{"formula": "YMn6Ge6", "sg": "P6/mmm", "xc": "DFT (PBEsol)", "current weighted mean free path at 300 K [nm]": 8.7, "size of the currents spin polarisation [%]": 0.0}
{"formula": "Li6PS5I", "sg": "Cc", "xc": "r2SCAN meta-GGA", "largest longitudinal e [C/m²]": 0.33, "largest longitudinal d [pC/N]": 10.7, "largest shear d [pC/N]": 19.1, "size of hydrostatic d [pC/N]": 1.1, "largest longitudinal g [mV m/N]": 140, "largest thickness coupling k2 [%]": 3.0}
{"formula": "InGa3N4(010) (Cm) [wurtzite (11-20)]/Si(110) (Fd-3m) heterojunction, coincidence cell 2", "xc": "r²SCAN+rVV10 with HSE06 band edges", "valence offset (film less substrate) [eV]": -1.62, "conduction offset (film less substrate) [eV]": -0.544}
{"formula": "ScBrI2", "sg": "C2/m", "case": "at 6 GPa", "xc": "HSE06+D3", "lowest optical phonon at the zone centre (negative if imaginary) [cm⁻¹]": 45.40}
{"formula": "ZnNi2O4", "sg": "I4_1/a", "xc": "r²SCAN+U", "rms displacement along one axis at 298 K (Zn) [Å]": 0.072, "rms displacement along one axis at 298 K (Ni) [Å]": 0.058, "rms displacement along one axis at 298 K (O) [Å]": 0.071}
{"formula": "Rb3PaSn2S6", "sg": "C2/m", "xc": "r²SCAN+rVV10", "energy above hull [meV/atom]": 0.0, "cohesive energy [eV/atom]": 4.22, "density [g/cm³]": 4.48, "formation energy with spin-orbit coupling [eV/atom]": -1.328}
{"formula": "LaPt2Al3", "sg": "C2/m", "xc": "r2SCAN meta-GGA", "interband ε2 (3 eV)": 9.9, "interband ε2 (5 eV)": 7.6}
{"formula": "Fe2PtAu3Ir2", "sg": "Pmmm", "case": "+1.6% biaxial strain in the (010) plane, other dimensions held", "xc": "DFT (PBEsol)", "mean distance to the nearest neighbour [Å]": 2.749, "shortest distance from Au to its first shell of neighbours [Å]": 2.753, "longest distance from Au to its first shell of neighbours [Å]": 2.818}
{"formula": "KRuO3", "sg": "P4/mmm", "xc": "r2SCAN meta-GGA", "resistivity times mean free path, ρλ (along c) [10⁻¹⁶ Ω m²]": 8.131}
{"formula": "Sr2LuIrO6", "sg": "P2_1/c", "xc": "r2SCAN meta-GGA", "remark": "may be too low, without LO-TO splitting", "highest phonon frequency [cm-1]": 775}
{"formula": "KPuSn2Cl8", "sg": "P-1", "xc": "r²SCAN+U", "field gradient Vzz (K) [×10²¹ V/m²]": -1.25, "field gradient's asymmetry (K)": 0.60, "quadrupole coupling size (K) [MHz]": 1.82, "highest NQR line (K) [MHz]": 0.963, "field gradient Vzz (Sn) [×10²¹ V/m²]": -14.5, "field gradient's asymmetry (Sn)": 0.14}
{"formula": "K2TeF2Cl4", "sg": "I4/mmm", "xc": "DFT (PBEsol)", "remark": "doubtful", "hole mass (harmonic mean over directions) [m_e]": 1.526}
{"formula": "RbLa2Ti2TaO10", "sg": "P4mm", "xc": "r2SCAN meta-GGA", "volume [Å³ per atom]": 14}
{"formula": "K3IrO5", "sg": "P1", "xc": "r2SCAN meta-GGA", "shear modulus [GPa]": 14, "Young's modulus [GPa]": 36}
{"formula": "LaBi3S6", "sg": "P2_1/m", "case": "conduction electrons", "xc": "r²SCAN + spin-orbit coupling", "remark": "The undoped crystal's own electrons and holes change the coefficient by 10 μV/K or more up to 10¹⁸ per cm³ at 900 K, and the second set's often at heavier doping and lower temperature too. Those values hang on the gap, and on giving electrons and holes the same relaxation time. r2SCAN usually makes a gap too narrow. HSE06 gives these bands a gap of 1.32 eV", "Seebeck coefficient at 900 K (doping 1e+18 per cm³) [μV/K]": -482, "Seebeck coefficient at 900 K (doping 1e+19 per cm³) [μV/K]": -431, "Seebeck coefficient at 900 K (doping 1e+20 per cm³) [μV/K]": -237, "Seebeck coefficient at 900 K (doping 1e+21 per cm³) [μV/K]": -53}
{"formula": "Na5CoO2(CO3)", "sg": "P2", "xc": "r²SCAN+U shifted to the HSE06 gap", "refractive index at long wavelengths": 1.72, "electronic permittivity": 2.95, "refractive index at 589 nm": 1.82, "birefringence at long wavelengths": 0.125, "birefringence at 589 nm": 0.220, "Abbe number": 6.8}
{"formula": "Sn(HF2)F3", "sg": "C2/c", "xc": "r²SCAN+rVV10", "computed least direct gap with spin-orbit coupling [eV]": 5.02}
{"formula": "HgC10N2H8Br2", "sg": "Cmmm", "xc": "r²SCAN+rVV10", "mean Bader basin volume (N) [Å³]": 13.6, "mean Bader basin volume (H) [Å³]": 5.7, "mean Bader basin volume (Hg) [Å³]": 19.9, "mean Bader basin volume (C) [Å³]": 11.3, "mean Bader basin volume (Br) [Å³]": 36.7}
{"formula": "Ba3Ca13", "sg": "P-6m2", "xc": "r2SCAN meta-GGA", "cohesive energy [eV/atom]": 2.06, "density [g/cm³]": 2.04}
{"formula": "Y2Os2Ge2B", "sg": "C2/m", "xc": "r2SCAN meta-GGA", "plasma frequency [eV]": 2.77, "rms Fermi velocity [×10⁵ m/s]": 3.91, "resistivity times mean free path [×10⁻¹⁶ Ω m²]": 27.6, "lowest plasma frequency [eV]": 1.90, "highest plasma frequency [eV]": 3.34, "resistivity times mean free path along best axis [×10⁻¹⁶ Ω m²]": 20.4}
{"formula": "NbMo2Se2Te4", "sg": "P-6m2", "xc": "optB88-vdW", "remark": "doubtful: it includes the strain energy of another functional's geometry", "energy of formation [eV per atom]": -0.4}
{"formula": "WO(P2O7)", "sg": "C2/m", "case": "neutral phosphorus-site vacancy, site 4i at 0.34 0 0.95, P-rich", "xc": "r²SCAN+rVV10", "unrelaxed formation energy [eV]": 15.60, "change of net moment [μB]": 1}
{"formula": "SrNiPdGe2", "sg": "I-4m2", "xc": "r2SCAN meta-GGA", "colour CIELAB (L*)": 68, "colour CIELAB (a*)": 3, "colour CIELAB (b*)": -8, "colour CIELAB (C*)": 9}
{"formula": "Y6NiTe5", "sg": "C2/m", "xc": "r²SCAN+rVV10", "volume [Å³ per atom]": 29}